ilmenite-type LiAsO3 (R-3) by DFT-HSE06 => cell volume V (hexagonal axes, 30 atoms) 285.6 Å³
Sr3Ti2PbO9 (#164) by r2SCAN+rVV10 => unit-cell volume 191.9 Å³, number of formula units Z 1
AlSe (#8) by MACE-MPA-0+D3(BJ) (machine-learned potential) => unit cell volume (8 atoms) 196.3 Å³
In3AlNAs3 (#160) by DFT-r2SCAN => volume of the conventional unit cell (hexagonal axes) 569.2 Å³, number of formula units Z 3, volume per atom 23.72 Å³
InAl4PAs4 (#44) by PBE0+SOC => unit cell volume 467.5 Å³, number of formula units Z 2
Cu3N (#221) by HSE06+D3 => unit cell volume (4 atoms) 53.40 Å³
KAg(CN)2 (#163) by DFT-r2SCAN => unit-cell volume (Z = 6) 817.9 Å³
VZnGa (#194) by r2SCAN+D3(BJ) => unit-cell volume (6 atoms) 83.64 Å³, volume per atom 13.94 Å³
cubic CeO2 by SevenNet-l3i5 (machine-learned potential) => unit-cell volume 163.2 Å³, number of atoms in the cell 12
SnGeSi12 (#160) by DFT-r2SCAN => unit cell volume (hexagonal axes, Z = 3) 892.3 Å³
C15 LaPt2 by DFT-r2SCAN => unit cell volume 478.8 Å³, number of atoms in the cell 24
CaLu2TiP4 (#10) by DFT-r2SCAN => volume of the unit cell 161.4 Å³, number of formula units Z 1, volume per atom 20.17 Å³